SCAN predicts that Sc2MgTl (Fm-3m) has a unit cell volume of 355.2 Å³ and a number of formula units Z of 4.
PET-OMat-S (machine-learned potential) gives Al3As2Sb (I-4m2) a unit cell volume (Z = 2) of 307.9 Å³.
r2SCAN meta-GGA gives Pb6S5Se (C2/m) a unit cell volume of 651.1 Å³ and a number of formula units Z of 2.
GGA-PBE gives MgIn (Amm2) a unit cell volume (Z = 2) of 97.55 Å³ and a volume per atom of 24.39 Å³.
r2SCAN meta-GGA predicts that Zr3Si3N8 (R3) has a unit cell volume (hexagonal axes) of 496.9 Å³ and a number of atoms in the cell of 42.
r2SCAN meta-GGA gives VSi (P213) a unit cell volume of 104.6 Å³ and a number of atoms in the cell of 8.
r2SCAN meta-GGA predicts that vacancy-ordered double perovskite Cs2PtI6 has a unit cell volume of 1548 Å³ and a number of formula units Z of 4.
GGA-PBEsol predicts that Cu2GaAlS4 (I-42m) has a unit cell volume (16 atoms) of 290.2 Å³.
r2SCAN meta-GGA predicts that Ni4Cu4Zn (I4/mmm) has a unit cell volume of 199.4 Å³ and a number of atoms in the cell of 18.
vdW-DF-cx gives B20 CoGe (P213) a unit cell volume (8 atoms) of 97.57 Å³.
MEAM (force field) predicts that Fe6Co (R-3m) has a unit cell volume (hexagonal axes) of 245.0 Å³, a number of formula units Z of 3 and a volume per atom of 11.67 Å³.
GGA-PBE gives NiBe (Pm-3m) a unit cell volume (Z = 1) of 17.83 Å³ and a volume per atom of 8.914 Å³.
SevenNet-0 (machine-learned potential) gives LiYPdGe (F-43m) a unit cell volume of 280.6 Å³ and a number of formula units Z of 4.
r2SCAN meta-GGA predicts that SrIn6 (P4/nbm) has a unit cell volume (14 atoms) of 396.8 Å³.
HSE06+D3 gives Cu2SnS3 (Cc) a unit cell volume (Z = 4) of 466.1 Å³.
r²SCAN+rVV10 gives LiMnCl3 (R-3) a unit cell volume (hexagonal axes) of 602.3 Å³ and a number of formula units Z of 6.
HSE06 hybrid DFT gives IrWO5 (Amm2) a unit cell volume (Z = 2) of 179.9 Å³.
r²SCAN+rVV10 predicts that Pt2SnS6 (C2/m) has a unit cell volume of 371.7 Å³ and a number of formula units Z of 2.
r2SCAN meta-GGA predicts that ZrNb3C4 (Pmmm) has a unit cell volume of 93.23 Å³ and a number of atoms in the cell of 8.
r2SCAN meta-GGA gives Al5N2P3 (R3m) a unit cell volume (hexagonal axes) of 484.3 Å³, a number of formula units Z of 3 and a volume per atom of 16.14 Å³.
MACE-MPA-0 (machine-learned potential) predicts that Y8O8STe3 (P4/mmm) has a unit cell volume of 374.7 Å³ and a number of atoms in the cell of 20.
r2SCAN meta-GGA gives SrSeO4 (I41/a) a unit cell volume of 335.4 Å³, a number of formula units Z of 4 and a volume per atom of 13.98 Å³.
GGA-PBEsol gives In4GeSb2S (I-42m) a unit cell volume (Z = 2) of 496.0 Å³ and a volume per atom of 31.00 Å³.
r2SCAN meta-GGA gives ZrHfO4 (P21/c) a unit cell volume (12 atoms) of 152.5 Å³.
BEEF-vdW predicts that InGaTe2 (I4/mcm) has a unit cell volume (16 atoms) of 523.9 Å³.
DFT-LDA gives Nb3IrRu2 (P4/mmm) a unit cell volume (Z = 1) of 91.95 Å³ and a volume per atom of 15.32 Å³.
r2SCAN meta-GGA gives Sr2MgTeO6 (C2/m) a unit cell volume (20 atoms) of 248.8 Å³.
r2SCAN meta-GGA gives Mg2ZrCr (P4/nmm) a unit cell volume (Z = 8) of 649.0 Å³ and a volume per atom of 20.28 Å³.
PET-OMat-S (machine-learned potential) gives Pd8AuSn2 (Immm) a unit cell volume of 374.8 Å³, a number of atoms in the cell of 22 and a volume per atom of 17.04 Å³.
GGA-PBEsol gives Ir3Cu (P-6m2) a unit cell volume of 54.32 Å³ and a number of atoms in the cell of 4.
GGA-PBEsol gives MgCd3Zn2S6 (P3m1) a unit cell volume (12 atoms) of 270.3 Å³.
GGA-PBE predicts that Ga4As3Sb (Pmm2) has a unit cell volume of 203.6 Å³, a number of atoms in the cell of 8 and a volume per atom of 25.44 Å³.